First-principles data

## Ru3Th (P63/mmc)
r2SCAN results
cell volume (Z = 2): 137.1 Å³

## IrCo3Na4Te8 (R-3m)
r²SCAN+rVV10 results
cell volume (hexagonal axes, 48 atoms): 1344 Å³

## CdHgTe2 (Cm)
PBEsol results
cell volume: 549.4 Å³
number of formula units Z: 4
volume per atom: 34.34 Å³

## PuPS4 (P-1)
r²SCAN+rVV10 results
cell volume (12 atoms): 289.7 Å³
volume per atom: 24.14 Å³

## Ga2Se2S (Imm2)
HSE06 results
cell volume: 246.6 Å³
number of formula units Z: 2

## Ta (Fm-3m)
PBEsol results
cell volume (4 atoms): 72.86 Å³

## lutetium nickel borocarbide (LuNi2B2C) (I4/mmm)
r²SCAN, at 300 K with vibrations results
cell volume: 126.2 Å³
number of atoms in the cell: 12

## ordered Ga0.6Al0.4P0.2As0.8 (R3m)
HSE06 results
cell volume (hexagonal axes, 30 atoms): 672.5 Å³

## Sc6Ca4O13 (I-43m)
r2SCAN results
cell volume: 824.4 Å³
number of atoms in the cell: 46

## ScCuSe2 (P3m1)
HSE06 results
cell volume: 103.9 Å³
number of formula units Z: 1

## YbSn3 (Pm-3m)
r2SCAN results
cell volume: 102.5 Å³
number of formula units Z: 1

## Tl2CdSnSe4 (I-42m)
vdW-DF2 results
cell volume: 525.0 Å³
number of formula units Z: 2
volume per atom: 32.81 Å³

## Hf4Te3Se (C2)
PET-OMat-S (machine-learned potential) results
cell volume: 362.4 Å³
number of formula units Z: 2
volume per atom: 22.65 Å³

## BiCaBaH (P-6m2)
PBEsol results
cell volume (4 atoms): 113.0 Å³

## Zn2PBr (I-42d)
PBEsol+D3(BJ) results
cell volume (16 atoms): 353.8 Å³

## BiCl4 (Cmmm)
PBE+D3(BJ) results
cell volume: 288.5 Å³
number of atoms in the cell: 10
volume per atom: 28.85 Å³

## KLaTi2O6 (P4/mmm)
LDA results
cell volume: 114.9 Å³
number of atoms in the cell: 10
volume per atom: 11.49 Å³

## TiFeCoSi (F-43m)
r2SCAN results
cell volume (16 atoms): 185.4 Å³
volume per atom: 11.59 Å³

## Mg2STe (R3m)
r2SCAN results
cell volume (hexagonal axes): 333.1 Å³
number of formula units Z: 3

## GaPd2Sc2 (Immm)
r2SCAN results
cell volume: 180.8 Å³
number of atoms in the cell: 10
volume per atom: 18.08 Å³

## TiGeSi2N4O2 (P1)
PBE results
cell volume: 138.0 Å³
number of formula units Z: 1

## ordered Cd0.25Zn0.75O (P63mc)
r2SCAN results
cell volume: 205.4 Å³
number of atoms in the cell: 16
volume per atom: 12.84 Å³

## AlTiRh6 (Pmm2)
PET-MAD-S 1.6 (machine-learned potential) results
cell volume: 111.0 Å³
number of formula units Z: 1

## Pd8Mo3Nb (C2/m)
PBEsol results
cell volume (Z = 2): 352.9 Å³

## FeMnZn2Sm2Ba2O10 (P-4m2)
r2SCAN results
cell volume: 472.7 Å³
number of atoms in the cell: 36
volume per atom: 13.13 Å³

## H2HgSnO4 (Pmc21)
SevenNet-0 (machine-learned potential) results
cell volume: 183.9 Å³
number of formula units Z: 2

## ZnRuNb (P63/mmc)
r2SCAN results
cell volume (6 atoms): 89.78 Å³

## Be4GeTe5 (P3m1)
r²SCAN+rVV10 results
cell volume (Z = 1): 235.4 Å³

## TiTa2Co4RuB2 (P4/mbm)
r2SCAN results
cell volume: 233.4 Å³
number of formula units Z: 2

## CsYLuBr7 (Amm2)
PET-OMat-S (machine-learned potential) results
cell volume (Z = 2): 726.2 Å³

## InAg6Mg5 (Immm)
r2SCAN results
cell volume (24 atoms): 437.8 Å³

## NaInSeTe (R3m)
r2SCAN results
cell volume (hexagonal axes, 12 atoms): 419.9 Å³